Computed values

W3Si4 (space group I4/mmm) was studied in r²SCAN, where its magnetic moment equals 0.00 μB per formula unit.
AlOF (space group Pmmn) was studied in PBE, where its magnetic moment equals 0.00 μB per formula unit.
Within r²SCAN, YNb3C3 (space group Pm-3m) (remark: the magnetic order is undecided) is found to have a magnetic moment of 0.97 μB per formula unit.
NaMgF3 (space group Pm-3m) was studied in r2SCAN+rVV10, where its magnetic moment equals 0.00 μB per formula unit.
Al₃Mn₄Sc₂C₃ (space group C2/c) was studied in r2SCAN+rVV10 (remark: the magnetic order is undecided), where its magnetic moment equals 1.31 μB per formula unit.
Within r²SCAN, Mo₂InO₆ (space group C2/m) (remark: the magnetic order is undecided) is found to have a magnetic moment of 0.00 μB per formula unit.
ZnIrCa₆ (space group Amm2) was studied in r²SCAN, where its magnetic moment equals 0.28 μB per formula unit.
Zn₄SeS₃ (space group I4̄2m) was studied in r²SCAN, where its magnetic moment equals 0.00 μB per formula unit.
chromium diantimonide (space group Pnnm) was studied in PBE+D3 (remark: D3 may have made this false; in its own antiferromagnetic order), where its magnetic moment equals 0.00 μB per formula unit.
Within revTPSS, NiPtCoFe (space group Pmmm) is found to have a magnetic moment of 5.66 μB per formula unit.
Within r2SCAN+U, zinc hexafluorostannate (space group R3̄) is found to have a magnetic moment of 0.00 μB per formula unit.
calcium silicon nitride (space group Cc) was studied in r²SCAN, where its magnetic moment equals 0.00 μB per formula unit.
AlGaSb₂ (space group I4̄2d) was studied in HSE06+D3, where its magnetic moment equals 0.00 μB per formula unit.
USb (space group Fm-3m) was studied in LDA (remark: another spin order may be lower), where its magnetic moment equals 2.49 μB per formula unit.
Within PBEsol+SOC, NiUC₂ (space group P4/nmm) is found to have a magnetic moment of 0.45 μB per formula unit.
Within HSE06, FeGaO3 (space group R-3) is found to have a magnetic moment of 0.00 μB per formula unit.